{"compound": "ZrMo₂O₈ (zirconium molybdate)", "space_group": "C2/c, no. 15", "system": "at 300 K", "method": "DFT-r2SCAN", "frequency at 50% cumulative lattice thermal conductivity [cm-1]": 57, "frequency at 90% cumulative lattice thermal conductivity [cm-1]": 474}